TiWC (P2_1/c, no. 14) was studied in r²SCAN, where its mean Bader basin volume (Ti) equals 9.4 Å³, its mean Bader basin volume (W) equals 17.5 Å³ and its mean Bader basin volume (C) equals 10.5 Å³.